Simulation summary

Compound	Space group	Theory	States at the Fermi level [per eV per atom]
orthorhombic YMn6Al6	Imm2	r2SCAN	0.48
orthorhombic CaMg5	Cmmm	r2SCAN	0.54
hexagonal PrZnSn	P6_3/mmc	r2SCAN	0.19
orthorhombic HfNbP	Pnma	r2SCAN	0.45
orthorhombic BaCaPtSi3	Fmmm	r2SCAN	0.44
RbNaTl4	P6/mmm	r2SCAN	0.47
tetragonal ScMg14Ag	P4/mmm	r2SCAN	0.37
trigonal La6Co2Rh	P-31m	r²SCAN+rVV10	1.02
tetragonal FeCoRh	I4mm	r2SCAN	0.52
tetragonal Ba2Pd4InAs3	P-4m2	r2SCAN	0.60
CaMg2AgIn4	R-3m	r2SCAN	0.43
rhombohedral Sr2RhPt3	R-3m	r2SCAN	0.33